Computed values

According to r2SCAN, MnPtO2 [C2/m, No. 12] has a net moment of 0.00 μB/formula unit.

According to HSE06, SnGeAs3P [P2, No. 3] has a total magnetic moment of 0.00 μB per formula unit.

According to r2SCAN+rVV10, Sc3Se3S [Pm-3m, No. 221] has a total magnetic moment per formula unit of 0.00 μB.

At the r2SCAN+rVV10 level, TlAl4As5 [I-4, No. 82] shows a net moment per formula unit of 0.00 μB.

According to PBEsol, Sr2UNiO6 [Fm-3m, No. 225] (remark: another spin order may be lower) has a net magnetic moment of 2.0 μB per formula unit.

At the PBEsol+SOC level, URhIn [P-62m, No. 189] (remark: other calculations of this phase find no net moment) shows a magnetic moment per formula unit of 1.51 μB.

According to r2SCAN, CdGeO3 [C2/c, No. 15] has a magnetic moment per formula unit of 0.00 μB.

At the PBEsol+SOC level, BaSrLaFeO6 [F-43m, No. 216] (remark: not the ground state) shows a total spin moment per formula unit of 3.00 μB.